Simulation summary

Calculations on Cs₄LiMn₃Br₁₂ (#229) with DFT-HSE06 yield a largest magnitude of the magnetisation integrated over one Mn-centred atomic sphere of 4.41 Bohr magnetons.

With DFT-r2SCAN, we obtain for Y₈Zr (#139) a logarithmic volume derivative of the magnetic moment of 1.91 and a K of 40.1 GPa.